With r²SCAN, we obtain for Ti2PdAl3 [P63/mmc] an unscreened Drude plasma energy of 2.58 eV, a lowest principal unscreened plasma frequency of 2.28 eV, a lowest volume plasmon energy E_p of 17.64 eV, a plasmonic quality factor −ε_1/ε_2 at 633 nm of 0.04, a solar absorptance of an opaque sample of 44 % and a T_lum (film thickness 10 nm) of 24 %. With r²SCAN, we obtain for Lu2OsAg [Fm-3m] an unscreened Drude plasma energy of 5.30 eV, a lowest volume plasmon energy E_p of 11.21 eV, a plasmonic quality factor −ε_1/ε_2 at 633 nm of 0.32, a solar absorptance of an opaque sample of 43 %, a T_lum (film thickness 10 nm) of 34 % and a mean imaginary dielectric constant ε₂ due to interband transitions at wavelengths of 800 to 2500 nm of 22. With r²SCAN, we obtain for Mn7GeN2 [P4/mmm] an unscreened Drude plasma energy of 3.41 eV, a lowest principal unscreened plasma frequency of 3.32 eV, a lowest volume plasmon energy E_p of 14.98 eV, a solar absorptance of an opaque sample of 48 %, a T_lum (film thickness 10 nm) of 29 % and a bandwidth of hyperbolic dispersion of 0.00 eV. With r²SCAN, we obtain for Y3RuIn3Si2 [P-62m] an unscreened Drude plasma energy of 2.33 eV, a lowest principal unscreened plasma frequency of 2.17 eV, a lowest volume plasmon energy E_p of 13.78 eV, a solar absorptance of an opaque sample of 51 %, a T_lum (film thickness 10 nm) of 23 % and a bandwidth of hyperbolic dispersion of 0.00 eV. With r²SCAN, we obtain for Nb4ZnGaC2 [P-6m2] an unscreened Drude plasma energy of 3.31 eV, a lowest principal unscreened plasma frequency of 1.88 eV, a lowest volume plasmon energy E_p of 18.64 eV, a solar absorptance of an opaque sample of 46 %, a T_lum (film thickness 10 nm) of 27 % and a bandwidth of hyperbolic dispersion of 0.00 eV. Calculations on Au2Zn7 [P-3m1] with r²SCAN yield an unscreened Drude plasma energy of 8.24 eV, a lowest principal unscreened plasma frequency of 7.80 eV, a lowest volume plasmon energy E_p of 13.00 eV, a plasmonic quality factor −ε_1/ε_2 at 633 nm of 0.74, a solar absorptance of an opaque sample of 22 % and a T_lum (film thickness 10 nm) of 14 %. With r²SCAN, we obtain for La2RhPd3P4 [P-4m2] an unscreened Drude plasma energy of 3.44 eV, a lowest principal unscreened plasma frequency of 2.42 eV, a lowest volume plasmon energy E_p of 16.45 eV, a solar absorptance of an opaque sample of 47 %, a T_lum (film thickness 10 nm) of 31 % and a bandwidth of hyperbolic dispersion of 0.00 eV. Calculations on LaY2Si4 [Immm] with r²SCAN yield an unscreened Drude plasma energy of 3.23 eV, a lowest principal unscreened plasma frequency of 2.08 eV, a lowest volume plasmon energy E_p of 14.61 eV, a plasmonic quality factor −ε_1/ε_2 at 633 nm of 0.05, a solar absorptance of an opaque sample of 47 % and a T_lum (film thickness 10 nm) of 31 %. With r²SCAN, we obtain for ScMgRhPd [F-43m] an unscreened Drude plasma energy of 4.35 eV, a lowest volume plasmon energy E_p of 11.59 eV, a plasmonic quality factor −ε_1/ε_2 at 633 nm of 0.63, a solar absorptance of an opaque sample of 37 %, a T_lum (film thickness 10 nm) of 38 % and a mean imaginary dielectric constant ε₂ due to interband transitions at wavelengths of 800 to 2500 nm of 35. Calculations on Sc2Ag3Ga2 [Cmmm] with r²SCAN yield an unscreened Drude plasma energy of 3.76 eV, a lowest principal unscreened plasma frequency of 3.32 eV, a lowest volume plasmon energy E_p of 11.86 eV, a solar absorptance of an opaque sample of 42 %, a T_lum (film thickness 10 nm) of 22 % and a bandwidth of hyperbolic dispersion of 0.00 eV. Calculations on La3Cu2Si4 [C2/m] with r²SCAN yield an unscreened Drude plasma energy of 3.11 eV, a lowest principal unscreened plasma frequency of 2.23 eV, a lowest volume plasmon energy E_p of 13.91 eV, a solar absorptance of an opaque sample of 46 %, a T_lum (film thickness 10 nm) of 25 % and a bandwidth of hyperbolic dispersion of 0.00 eV. Calculations on PdAl [P213] with r²SCAN yield an unscreened Drude plasma energy of 4.24 eV, a lowest volume plasmon energy E_p of 18.89 eV, a plasmonic quality factor −ε_1/ε_2 at 633 nm of 0.21, a solar absorptance of an opaque sample of 43 %, a T_lum (film thickness 10 nm) of 35 % and a mean imaginary dielectric constant ε₂ due to interband transitions at wavelengths of 800 to 2500 nm of 33.